Simulation summary

Crystal  Symmetry  Functional  Result
RhCuAl₂  Fm-3m, cubic  PBE  density of electronic states g(E) within roughly 0.2 eV on either side of the Fermi level 0.352 states/eV per atom; mean Fermi speed 8.455 10⁵ m/s
W₂NbC₃  P-6m2, hexagonal  PBEsol  density of electronic states g(E) within roughly 0.2 eV on either side of the Fermi level 0.359 states/eV per atom; polycrystalline shear modulus in the Voigt-Reuss-Hill approximation 223.5 GPa; Young's modulus E in the Hill approximation 556.3 GPa; single-crystal elastic constant C11 620.1 GPa; single-crystal elastic constant C12 239.1 GPa; single-crystal elastic constant C13 168.8 GPa